Simulation summary

DFT-PBE gives TaCu in P4/nmm a unit cell volume of 61.65 Å³ and a number of atoms in the cell of 4.

DFT-PBEsol gives Ga₂In₂Te₃S in #42 a unit cell volume of 866.4 Å³ and a number of atoms in the cell of 32.

DFT-PBEsol predicts that Hf₂PbSrS₄O₂ in #44 has a unit cell volume of 403.4 Å³ and a number of formula units Z of 2.

DFT-HSE06 predicts that rock-salt germanium(II) telluride has a unit cell volume (Z = 4) of 211.5 Å³ and a volume per atom of 26.44 Å³.

DFT-HSE06 gives Ti₂Bi₂O₅Se₂ in #139 a unit cell volume of 386.3 Å³, a number of atoms in the cell of 22 and a volume per atom of 17.56 Å³.

DFT-r2SCAN gives SnCdK₂O₄ in #5 a unit cell volume (16 atoms) of 284.6 Å³.

MACE-MPA-0 (machine-learned potential) gives Sr2Os4GeP3 in Amm2 a unit cell volume of 381.5 Å³ and a number of formula units Z of 2.

PET-OMAD-S+D3(BJ) (machine-learned potential) gives Cs2BaCdAs2 in P-4m2 a unit cell volume of 204.3 Å³ and a number of atoms in the cell of 6.

SG4 gives pyrite-type palladium diselenide a unit cell volume of 230.7 Å³ and a number of atoms in the cell of 12.

DFT-r2SCAN predicts that Ag₂CdC₄N₄ in #12 has a unit cell volume (Z = 2) of 402.2 Å³.

DFT-r2SCAN predicts that Y3Zr4 in P63/m has a unit cell volume of 377.7 Å³ and a number of formula units Z of 2.

DFT-PBEsol gives Cd₂Sr in #74 a unit cell volume (12 atoms) of 334.2 Å³.

DFT-r2SCAN predicts that FeYCaH₅ in #44 has a unit cell volume of 165.0 Å³ and a number of formula units Z of 2.

r2SCAN+U+rVV10 gives SrAg2MnCl6 in R-3 a unit cell volume (hexagonal axes) of 766.8 Å³, a number of formula units Z of 3 and a volume per atom of 25.56 Å³.

PET-MAD-S 1.6 (machine-learned potential) predicts that lithium aluminum iodide in #82 has a unit cell volume of 484.4 Å³, a number of formula units Z of 2 and a volume per atom of 40.37 Å³.

DFT-PBE gives ScSI in #59 a unit cell volume of 201.4 Å³ and a number of formula units Z of 2.

DFT-PBEsol predicts that B₈N₃As₄Sb in #156 has a unit cell volume (Z = 1) of 180.7 Å³.

EAM (force field) predicts that Ag₄Pd₇ in #12 has a unit cell volume (22 atoms) of 340.3 Å³ and a volume per atom of 15.47 Å³.

SCAN+rVV10 gives Ga₂Ag₃Sr in #191 a unit cell volume of 121.5 Å³, a number of atoms in the cell of 6 and a volume per atom of 20.25 Å³.

DFT-PBEsol gives Ni₅Gd in #191 a unit cell volume of 78.64 Å³, a number of atoms in the cell of 6 and a volume per atom of 13.11 Å³.

DFT-PBE gives Pt₅P₂ in #15 a unit cell volume of 480.8 Å³ and a number of atoms in the cell of 28.

DFT-r2SCAN gives GaAlV₄ in #65 a unit cell volume (12 atoms) of 166.6 Å³.

DFT-PBEsol gives Ni₂RhRu₇ in #156 a unit cell volume of 128.6 Å³ and a number of atoms in the cell of 10.

PBE+D3(BJ) predicts that MgI2 in R-3m has a unit cell volume (hexagonal axes, Z = 3) of 302.5 Å³.